Calculated properties

Compound, Symmetry, Theory, Total magnetic moment [μB per formula unit]
Ra2Cu2CmNbO8, "P4/mmm, no. 123", r2SCAN meta-GGA, 0.00
CaCoCmO4, "I4mm, no. 107", r²SCAN+U, 0.00
TlCmW2O8, "C2/c, no. 15", r2SCAN meta-GGA, 0.00
Ce4CmO10, "I4/mmm, no. 139", r2SCAN meta-GGA, 0.00
Cm2AuP2O, "C2/m, no. 12", r2SCAN meta-GGA, 0.00